DFT results

SrBe3O4 (P-62c) by r2SCAN with spin–orbit coupling → valence-band spin splitting 0.00 meV, spin splitting ΔCB 0.00 meV
LaNiC2 (Amm2), neutral missing C atom (v_C), C-rich by r2SCAN → formation energy of the unrelaxed defect 2.17 eV, total magnetic moment change ΔM 0.0 μB